{"formula": "orthorhombic Cu₂GeSe₃", "sg": "Imm2, #44", "case": "holes in the valence band", "xc": "r2SCAN + spin-orbit coupling", "remark": "The undoped crystal's own electrons and holes change the coefficient by 10 μV/K or more up to 10²¹ per cm³ at 300 K, up to 10²¹ at 600 K and up to 10²¹ at 900 K, and the second set's often at heavier doping and lower temperature too. Those values, of which some even have their sign reversed, hang on the overlap, and on giving electrons and holes the same relaxation time. r2SCAN can close a real gap", "thermopower at 600 K for a doping level of 1e+18 cm⁻³ [μV/K]": -8, "thermopower at 600 K for a doping level of 1e+19 cm⁻³ [μV/K]": -7, "thermopower at 600 K for a doping level of 1e+20 cm⁻³ [μV/K]": 1, "thermopower at 600 K for a doping level of 1e+21 cm⁻³ [μV/K]": 46}
{"formula": "Y₃Al₂Si₂", "sg": "Immm, #71", "xc": "r²SCAN", "avg. Bader charge (Y) [e]": 1.53, "avg. Bader charge (Si) [e]": -2.50}
{"formula": "NiPd2Zn", "sg": "I4/mmm", "case": "(103) surface", "xc": "r²SCAN", "work function Φ [eV]": 4.35}
{"formula": "Na2LaYTe4", "sg": "P2/m", "xc": "r²SCAN", "heat of formation [eV per atom]": -1.63}